Calculated properties

Compound; Symmetry; Method; Complexity factor of the holes in HSE06; Hole mass in HSE06, in the lightest direction [mₑ]; Least vertical distance from the holes' band to the next, near its edge, in HSE06 [eV]; Assured complexity factor of the holes in HSE06; Assured density-of-states mass of the holes in HSE06 [mₑ]
B4Be2F4H3N5; R3, #146; DFT-HSE06; 7.1; 0.64; 2.56; 7.1; 3.53